Simulation summary

formula	space group	functional	superconducting gap parameter Δ [meV]	relative spread of SC gap values [%]	superconducting London penetration depth [nm]	superconducting coherence length [nm]	electronic heat capacity coefficient renormalised by electron-phonon coupling [mJ/(K² mol of formula units)]	N(E_F) for both spins [per eV per atom]
rhombohedral B13C2	R-3m, rhombohedral	r²SCAN	4.2	17	81	11	13	0.20